Calculated properties

1. SSe₄Zn₅ (#160): BLYP+U volume of the conventional unit cell (hexagonal axes, 30 atoms) 715.2 Å³